- CsLiThTe3 (Cmcm, orthorhombic), element: Cs: PBEsol minimum phonon frequency over Γ-point optical modes and cell-doubling zone-boundary modes (PBEsol) 17 cm⁻¹